Calculated properties

At the r2SCAN+rVV10 level, orthorhombic lanthanum magnesium arsenide LaMg3As3 (space group Pnnm) shows a volume of 25.2 Å³ per atom. At the r2SCAN+rVV10 level, C4H4O3N2 (space group P-1) shows an energy above hull of 127 meV/atom, a cohesive energy of 5.06 eV/atom and a density of 1.90 g/cm³. According to DFT-r2SCAN, LaAu2ZnGe (space group I-4m2) has a quadrupole coupling size (Zn) of 5.91 MHz, a highest NQR line (Zn) of 1.77 MHz, a field gradient Vzz (Ge) of -4.61 ×10²¹ V/m², a field gradient's asymmetry (Ge) of 0.00, a quadrupole coupling size (Ge) of 21.9 MHz and a highest NQR line (Ge) of 3.64 MHz. At the DFT-r2SCAN level, monoclinic SrCdP2O7 (space group P2_1/c) shows a volume of 13.7 Å³ per atom. At the r2SCAN+rVV10 level, monoclinic CrSiTe4 (space group C2/m) shows a resistivity times mean free path along worst axis of 146 ×10⁻¹⁶ Ω m². At the DFT-r2SCAN level, orthorhombic ordered Ga0.5Al0.5As0.5Sb0.5 (space group Pmm2) shows a volume of 25.9 Å³ per atom. At the DFT-r2SCAN level, tetragonal Ti4Nb4Zn intermetallic (space group I4/mmm) shows a resistivity times mean free path along worst axis of 16.2 ×10⁻¹⁶ Ω m². At the PBE0 level, the complex formed by antisite Ga on the Zn sublattice and an In-site vacancy in monoclinic IGZO (InGaZnO4) (space group P2/m) (modeled as an ordered alloy) (remark: the host may rearrange around Ga_Zn–v_In(+1); Ga_Zn–v_In can rearrange into a lower defect; the host may rearrange around v_In(0)) shows a binding energy (positive if they attract) (Ga_Zn(+1) + v_In(0) → Ga_Zn–v_In(+1)) of 0.01 eV. According to r2SCAN+rVV10, triclinic C16H2Br2F10N4 (space group P-1) has an energy above hull of 194 meV/atom, a cohesive energy of 5.29 eV/atom and a density of 2.47 g/cm³. At the DFT-HSE06 level, tetragonal gold(I) bromide (AuBr) (space group P4_2/ncm) shows a calculated layer band gap of 3.01 eV. According to DFT-HSE06, Sn diffusing interstitially in zinc oxide (ZnO) (net charge +4) (remark: r2SCAN's barrier changed by +0.32 eV from the smaller supercell to the larger, so it may not be converged in the cell's size; In r2SCAN another form that isn't compact lies up to 0.3 eV below the one that the barrier counts from) has a migration barrier (within the (0 0 1) plane) of 1.74 eV. At the r2SCAN+rVV10 level, cubic iron zirconium chloride FeZr6Cl15 (space group Im-3m) shows a shear modulus of 22.6 GPa, a Young's modulus of 56.5 GPa, a Poisson ratio of 0.25, a density of 3.58 g/cm³, a hydrostatic bulk modulus of 37.9 GPa and a universal anisotropy index of 0.56. At the r2SCAN+rVV10 level, orthorhombic lanthanum zinc sulfide La2ZnS4 (space group Pnma) (T = 600 K) shows a cubic forces at classical thermal displacements percent of harmonic of 30, a four phonon percent of heat carrying phonons scattering of 16 and a tunnelling percent of conductivity of 22. At the DFT-r2SCAN level, a (111)-oriented surface of α-strontium cyanamide (space group Pnma) shows a surface energy of 0.58 J/m². According to MACE-MPA-0 (machine-learned potential), tetragonal MnPt5Ga4 intermetallic (space group P4/mmm) has a formation energy of -0.51 eV per atom. At the DFT-r2SCAN level, monoclinic Fe4RhIr intermetallic (space group C2/m) shows a formation energy of -0.18 eV per atom. At the DFT-r2SCAN level, cubic SrCd intermetallic (space group Pm-3m) (remark: metallic, and in good metals electrons carry most of the heat) shows an electronic thermal conductivity by Wiedemann Franz at 300 K of 37 W/(m K), a bulk over shear modulus of 1.64, a longitudinal sound speed of 3.11 km/s, a transverse sound speed of 1.80 km/s, a mean sound speed of 2.00 km/s, a Debye temperature of 186 K and a minimum lattice thermal conductivity of 0.36 W/(m K). At the DFT-r2SCAN level, monoclinic Mg3Rh2Ga4 intermetallic (space group C2/m) shows a bulk modulus of 101 GPa. According to DFT-PBEsol, rhombohedral ordered Hg0.75Mg0.25Se (space group R3m) has a formation energy of -0.45 eV per atom. According to DFT-r2SCAN, Mn substituting for Ti (site 1 of 3) in Ti5Co3 (space group P4/mmm) (1 in 20) (remark: doubtful) has a density of states within about 0.4 eV of the Fermi level of 0.741 states/eV per atom, a spin polarisation near the Fermi level of 16.63 %, a net spin moment of the cell of 11.09 μB and a largest spin moment on one atom of 3.609 μB. According to DFT-r2SCAN, orthorhombic Hf2Zn3Ga3 intermetallic (space group Pmmm) has a field gradient Vzz (Hf) of 1.29 ×10²¹ V/m², a field gradient's asymmetry (Hf) of 0.86, a quadrupole coupling size (Hf) of 105 MHz and a highest NQR line (Hf) of 20.8 MHz. According to DFT-r2SCAN, amorphous (CaO)0.5(SiO2)0.5 (remark: a learned potential made the glass) has a static dielectric constant of 8.794. At the r2SCAN with HSE06's shift level, amorphous Ge22Sb29Te49 (remark: a learned potential made the glass; this method failed a lab check: Tauc gap, between like materials) shows a calculated Tauc gap of 0.380 eV. According to r2SCAN+rVV10, monoclinic ruthenium diselenide (RuSe2) (space group C2/m) has an interband ε2 (3 eV) of 15 and an interband ε2 (5 eV) of 9.0. According to a learned potential, amorphous Ge34Si14Sb9Se43 has a density of 4.312 g/cm³, a number density of 35.309 atoms/nm³ and a mean coordination of 3.089. According to DFT-r2SCAN, a (001)-oriented surface of orthorhombic europium palladium hydride Eu2PdH4 (space group Pnma) (EuPdH termination above H) has a surface energy of 0.73 J/m². According to DFT-r2SCAN, orthorhombic Pd6GeBi2 (space group Immm) has a mean interband ε2 from 800 to 2500 nm of 38. At the DFT-r2SCAN level, monoclinic dinickel boride (Ni2B) (space group C2/m) shows a mean Bader charge (Ni) of 0.10 e and a mean Bader charge (B) of -0.21 e. According to r2SCAN+U+rVV10, monoclinic rubidium potassium chromium bromide Rb2KCrBr6 (space group P2_1/c) has a site moments (Cr) of 2.90 μB. According to HLE17, monoclinic C14H8S2 (space group P2_1/c) (in the C14H8Se2 lattice) (remark: doubtful) has a hole mass (harmonic mean over directions) of 5.183 m_e. According to DFT-r2SCAN, CaYCuTeS2 (space group Cmcm) (at 600 K) has a cubic forces at classical thermal displacements percent of harmonic of 29, a four phonon percent of heat carrying phonons scattering of 14 and a tunnelling percent of conductivity of 14. At the r2SCAN+rVV10 level, triclinic P2Se7 (space group P-1) shows a formation energy of -0.04 eV per atom.